DFT results

We ran DFT-r2SCAN on Y4Zn3Sn (R-3m) and found that its states at the Fermi level per eV per atom of its element (Y 4d) is 1.05, its states at the Fermi level per eV per atom of its element (Zn 3d) is 0.016, its states at the Fermi level per eV per atom of its element (Sn 5s) is 0.028 and its states at the Fermi level per eV per atom of its element (Sn 5p) is 0.073.